When Ba2BiSbO6 (0001) on a PbI2 (0001) [4H polytype] substrate is calculated with r²SCAN+rVV10, the work of separation W_sep is 0.21 J m⁻² and the closest atomic contact across the interface is 3.55 angstrom. When PbS (100) on a WSe2 (0001) substrate is calculated with r²SCAN+rVV10, the work of separation W_sep is 0.41 J m⁻², the closest atomic contact across the interface is 3.57 angstrom and the interfacial dipole is -0.07 eV. When Au (111)/BaWO4 (001) is calculated with r²SCAN+rVV10 (remark: this method failed a lab check: a work of adhesion's change between two substrates), the work of separation W_sep is 0.490 J m⁻², the work of adhesion (capped at twice the metal surface energy) is 0.492 J m⁻² and the wetting angle is 127 °. We ran r²SCAN+rVV10 on Fm-3m Cs2TeBr6(100) on Pnma Ba3GeO(010) and found that its work of separation W_sep is 1.37 J m⁻², its closest atomic contact across the interface is 3.16 angstrom and its interfacial dipole is 2.59 eV. We ran r²SCAN+rVV10 on R-3m Bi2GeTe4(0001) on P-4m2 Ga2AsP(100) [zincblende (110)] and found that its work of separation W_sep is 0.31 J m⁻² and its closest atomic contact across the interface is 2.99 angstrom. We ran r²SCAN+rVV10 on K2Se (110) on a BiTaO4 (010) substrate and found that its work of separation W_sep is 0.83 J m⁻², its closest atomic contact across the interface is 2.55 angstrom and its interfacial dipole is 0.61 eV. We ran r²SCAN+rVV10 on NiAl(110) on MgF2(110) (rutile structure) (remark: this method failed a lab check: a work of adhesion's change between two substrates) and found that its work of separation W_sep is 0.50 J m⁻², its work of adhesion (capped at twice the metal surface energy) is 0.50 J m⁻² and its wetting angle is 138 °. We ran r²SCAN+rVV10 on Pb2ZrTiO6 (100) [perovskite (110)] on a ZnAl2O4 (110) substrate, fit 2 and found that its work of separation W_sep is 3.05 J m⁻², its closest atomic contact across the interface is 1.81 angstrom and its interfacial dipole is -1.21 eV. We ran r²SCAN+rVV10 on Hf (10-11) on a cubic La2O3 (110) substrate (remark: this method failed a lab check: work of separation) and found that its work of separation W_sep is 1.94 J m⁻². We ran r²SCAN+rVV10 on MgGeP2 (100) on a CaCN2 (01-12) substrate and found that its work of separation W_sep is 0.41 J m⁻², its closest atomic contact across the interface is 1.81 angstrom and its interfacial dipole is 1.92 eV. We ran r²SCAN+rVV10 on I4/mmm In(101) on Cmc21 Si2N2O(010) (remark: this method failed a lab check: work of separation) and found that its work of separation W_sep is 1.19 J m⁻². We ran r²SCAN+rVV10 on ScTaO4 (110) on a MgSe2 (110) substrate and found that its work of separation W_sep is 0.839 J m⁻², its closest atomic contact across the interface is 2.02 angstrom and its interfacial dipole is -0.438 eV. When AlInP2 (100) [zincblende (110)] on a LuN (100) substrate is calculated with r²SCAN+rVV10, the work of separation W_sep is 0.83 J m⁻², the closest atomic contact across the interface is 1.96 angstrom and the interfacial dipole is 2.19 eV. When cubic CdS (100) on a Pb2ZrTiO6 (110) [perovskite (100)] substrate is calculated with r²SCAN+rVV10, the work of separation W_sep is 1.04 J m⁻², the closest atomic contact across the interface is 2.19 angstrom and the interfacial dipole is 0.0884 eV. When Sn (101) on a Ti2GaN (0001) substrate, fit 3 is calculated with r²SCAN+rVV10, the work of separation W_sep is 3.14 J m⁻², the closest atomic contact across the interface is 2.80 angstrom and the work function difference (Sn minus Ti2GaN) is -0.743 eV. When Ni (111)/TaN-terminated tungsten carbide-structured TaN (10−11) is calculated with r²SCAN+rVV10, the work of separation W_sep is 3.77 J m⁻², the work of adhesion (capped at twice the metal surface energy) is 3.77 J m⁻², the wetting angle is 58 ° and the interfacial distance is 1.92 angstrom. When PrMg (100) on a tetragonal BaTiO3 (100) substrate is calculated with r²SCAN+rVV10 (remark: this method failed a lab check: work of separation), the work of separation W_sep is 3.45 J m⁻². We ran r²SCAN+rVV10 on SrO (100) on a MgIn2S4 (100) substrate and found that its work of separation W_sep is 0.59 J m⁻², its closest atomic contact across the interface is 2.11 angstrom and its interfacial dipole is -2.60 eV. When SnO2 (100) on a tetragonal ZrO2 (001) substrate is calculated with r²SCAN+rVV10, the work of separation W_sep is 1.94 J m⁻², the closest atomic contact across the interface is 2.00 angstrom and the interfacial dipole is 0.67 eV. When Al (111)/LaAlO3 (10−14) is calculated with r²SCAN+rVV10 (remark: this method failed its lab check), the work of separation W_sep is 1.18 J m⁻², the work of adhesion (capped at twice the metal surface energy) is 1.18 J m⁻² and the wetting angle is 82 °. When CuGaTe2 (103) on a CuInSe2 (103) substrate, fit 2 is calculated with r²SCAN+rVV10, the ideal work of separation is 1.41 J m⁻², the minimum atom–atom separation across the interface is 2.38 angstrom and the interfacial dipole is -0.37 eV. We ran r²SCAN+rVV10 on double-layer Bi4Te3Se3 (remark: this method failed a lab check: work of separation) and found that its ideal work of separation is 0.286 J m⁻². When Ta3N5 (001) on a RbF (100) substrate is calculated with r²SCAN+rVV10, the work of separation W_sep is 1.03 J m⁻², the closest atomic contact across the interface is 2.06 angstrom and the interfacial dipole is 2.36 eV. When In (101)/SnO2 (110) is calculated with r²SCAN+rVV10 (remark: this method failed its lab check), the work of separation W_sep is 1.20 J m⁻², the work of adhesion (capped at twice the metal surface energy) is 1.03 J m⁻² and the wetting angle is 0 °.